DFT results

Crystal; Symmetry; Case; Functional; Remark; Result
β-ZnMoO₄; -; -; HSE06; -; "shortest Mo–neighbor distance in the first coordination shell 1.756 Å; longest Mo bond length in the first coordination shell 1.872 Å"
BaHoCuTe₃; Cmcm; -; r2SCAN+rVV10; 4f levels left out; "energy above hull (E_hull) 0.0 meV atom⁻¹; theoretical density 6.78 g/cc; heat of formation with spin-orbit effects included -1.459 eV/atom"
Hg₅Mg₂Te₇; R3̄m; -; r²SCAN; -; V/N 27.9 Å^3/atom
Sr3Ga2N4; Pnna; at 300 K; r²SCAN; -; "upper cut-off frequency enclosing 50% of the integrated spectral thermal conductivity κ(ω) for 100 nm grains 62 cm-1; upper cut-off frequency enclosing 90% of the integrated spectral thermal conductivity κ(ω) for 100 nm grains 272 cm-1"
Al₂(Se₂O₅)(SeO₃)₂; Pc; -; r²SCAN; -; specific heat at constant volume at 298 K 0.555 J/g·K
MgCN₂; R3̄m; -; vdW-DF2; -; reciprocal of the direction-averaged inverse hole effective mass 1.266 m₀
Ga₂B₂NAs₃; Cm; -; r²SCAN; -; "theoretical density 5.431 g/cc; average nearest-neighbor distance 2.004 Å; unit cell dimension a 11.66 Å; cell length b 3.476 Å; c 6.128 Å; conventional unit cell angle β 100.0 deg"
Ca₃Pt₂In₂; Pbcm; -; r²SCAN; -; "average Bader volume of Ca 15.0 Å^3; average Bader volume of Pt 32.9 Å^3; average Bader volume of In 31.1 Å^3"